First-principles data

Q: What does r²SCAN give for the Sr-Ag-Ga compound Sr6Ag5Ga (Immm)?
A: The wavelength (dip in reflectance) is 580 nm and the reflectance (dip in reflectance) is 38 %.

Q: What does r²SCAN+rVV10 give for the (110) surface of BaSrAs6 (Cm) (ending in As over 2 As, As and Sr)?
A: The work function is 5.01 eV.

Task: estimate the HSE06 result for copper chromium fluoride (CuCrF5) (C2/m).
Answer: calculated least direct gap 4.26 eV

Task: estimate the r²SCAN+rVV10 shifted to the HSE06 gap result for potassium protactinium chloride (K3PaCl7) (Cm).
Answer: refractive index at long wavelengths 1.62, electronic permittivity 2.62, refractive index at 589 nm 1.64, birefringence at long wavelengths 0.022, birefringence at 589 nm 0.026 and Abbe number 46

Q: What does MACE-MPA-0 (machine-learned potential) give for strontium aluminum oxide (Sr2AlO4) (I4/mmm)?
A: The shear modulus (Hill average) is 52.10 GPa, the Young's modulus (Hill average) is 133.4 GPa, the elastic constant C11 is 168.6 GPa, the elastic constant C12 is 65.99 GPa, the elastic constant C13 is 69.95 GPa and the elastic constant C33 is 160.5 GPa.

Task: estimate the r²SCAN+rVV10 result for BrI2Rb3 (Immm).
Answer: energy of formation -1.79 eV per atom

Task: estimate the r²SCAN+rVV10 result for HS2IO8 (P21/c).
Answer: energy above hull 0.0 meV/atom, cohesive energy 3.77 eV/atom, density 3.26 g/cm³ and formation energy with spin-orbit coupling -1.047 eV/atom

Q: What does r²SCAN give for the (101) surface of FeGa3 (P42/mnm) (no spin) (remark: may be polar)?
A: The surface energy is 1.61 J/m².

Q: What does r²SCAN give for AlSbSe3 (Cmc2_1)?
A: The refractive indices for light polarised (along a) is 3.154, the refractive indices for light polarised (along b) is 2.609 and the refractive indices for light polarised (along c) is 2.850.

Task: estimate the r²SCAN result for the Sc-Co-Ga compound ScCo6Ga6 (Immm).
Answer: plasma frequency 2.44 eV, rms Fermi velocity 2.39 ×10⁵ m/s, resistivity times mean free path 22.1 ×10⁻¹⁶ Ω m², lowest plasma frequency 2.21 eV, highest plasma frequency 2.68 eV and resistivity times mean free path along best axis 20.5 ×10⁻¹⁶ Ω m²

Task: estimate the r²SCAN+rVV10 shifted to the HSE06 gap result for C11H8Br3HgN3O (C2/m).
Answer: refractive index at 589 nm (along b) 1.69, refractive index at 589 nm (at 7° from a) 2.10 and refractive index at 589 nm (nearly perpendicular to the ab plane) 2.17

Task: estimate the r²SCAN+rVV10 result for Rb2TcCl5F (I4mm).
Answer: net moment 0.00 μB per atom

Q: What does HSE06 give for AsIn3S3 (Cm) (+1.5% strain applied along the [001] axis)?
A: The lowest optical phonon at the zone centre (negative if imaginary) is 38.19 cm⁻¹.

Q: What does r²SCAN give for the Ca-Y-Zn compound CaY4Zn5 (P4/mmm)?
A: The bulk modulus is 58 GPa.

Task: estimate the r²SCAN+rVV10 with HSE06 band edges result for the NdHg(100)/ThCl4(001) interface (remark: this method failed a lab check: a barrier's change between two metals on one substrate; 4f levels left out).
Answer: electron barrier 0.42 eV and hole barrier 4.66 eV

Q: What does r²SCAN+rVV10 give for ordered Sr0.5Ca2.5Sb2 (C2/m)?
A: The hole mass (at 2° from c) is 0.21 m_e, the hole mass (along b) is 0.88 m_e and the hole mass (at 2° from the normal to the bc plane) is 7.4 m_e.

Q: What does PET-OMat-S+D3(BJ) (machine-learned potential) give for rubidium zinc phosphide (RbZnP) (P6_3/mmc)?
A: The lowest optical phonon at the zone centre (negative if imaginary) is 52.68 cm⁻¹.

Task: estimate the r²SCAN with HSE06 band edges result for thallium substituting for lead (Tl_Pb) in PZT 20/80 (Cmm2) (2a site (0, 0, 0), most favorable growth conditions for the defect) (remark: further charges may be stable).
Answer: formation energy with Fermi level at valence band top (charge +1) 0.48 eV and formation energy with Fermi level at valence band top (charge -1) 1.60 eV

Q: What does r²SCAN+rVV10 give for a MgI2/PbI2 heterobilayer?
A: The binding energy is 8.32 meV/Å² and the spacing is 3.82 Å.

Task: estimate the r²SCAN with HSE06 band edges result for crystalline Hf3AlN4 on amorphous ZrO2 (remark: a learned potential made the glass; doubtful).
Answer: hole barrier 3.097 eV

Q: What does r²SCAN give for electrons trapped by the film itself in hydrogenated amorphous silicon, with 10% H (averaged over sites) (remark: the same calculation in HSE06 failed its lab check in oxides; a learned potential made the glass)?
A: The transition level above valence band (0/-1) is 0.91 eV.

Q: What does r²SCAN+rVV10 give for Y5Pb3 (P63/mcm)?
A: The net moment is 0.04 μB per atom.

Q: What does r²SCAN give for the Ni-Al compound Ni5Al3 (Cmmm)?
A: The states at the Fermi level per eV per atom of its element (Ni 3d) is 0.53 and the states at the Fermi level per eV per atom of its element (Al 3p) is 0.26.

Task: estimate the r²SCAN with HSE06 band edges result for silicon substituting for nitrogen (Si_N) in strontium thiocyanate (C2/c).
Answer: transition level above valence band (+3/+2) 0.57 eV, transition level below conduction band (+3/+2) 4.44 eV, transition level above valence band (0/-1) 3.04 eV and transition level below conduction band (0/-1) 1.97 eV

Q: What does r²SCAN give for SrAl2SiO3N2 (P212121) (remark: signs depend on the cell's orientation)?
A: The ions' part of the Pockels coefficient (r52) is 0.30 pm/V, the ions' part of the Pockels coefficient (r41) is -0.04 pm/V and the ions' part of the Pockels coefficient (r63) is -0.11 pm/V.

Q: What does LDA give for NaRhF6 (R-3)?
A: The energy of formation is -2.03 eV per atom.

Task: estimate the r²SCAN+rVV10 result for Hg2ISb3 (C2/c).
Answer: electrons per atom (filled shells, Hg 5d) 9.9, band centre from the valence band top (filled shells, Hg 5d) -6.68 eV, electrons per atom (filled shells, Sb 5s) 1.8, band centre from the valence band top (filled shells, Sb 5s) -8.92 eV, electrons per atom (filled shells, Sb 5p) 3.4 and electrons per atom (filled shells, I 5p) 5.6

Q: What does r²SCAN+D3(BJ) give for ISeY (Pmmn)?
A: The lowest optical phonon at the zone centre (negative if imaginary) is 41.80 cm⁻¹.

Q: What does HSE06 give for Gd8Sc8W7TeO48 (P1)?
A: The calculated band gap is 3.37 eV.

Task: estimate the r²SCAN+rVV10 result for Sb2SnTe4 (R-3m) (-1.5% uniaxial deformation along [1-100], cell otherwise fixed).
Answer: lowest optical phonon at the zone centre (negative if imaginary) 33.53 cm⁻¹

Task: estimate the r²SCAN result for the Fe-Co-Al compound FeCoAl2 (P4/mmm).
Answer: field gradient Vzz (Fe) 2.05 ×10²¹ V/m², field gradient's asymmetry (Fe) 0.00, field gradient Vzz (Co) -0.32 ×10²¹ V/m², field gradient's asymmetry (Co) 0.00, quadrupole coupling size (Co) 3.25 MHz and highest NQR line (Co) 0.696 MHz

Q: What does HSE06 give for AlAsGa2Te3 (Cm)?
A: The net moment is 0.00 μB per atom.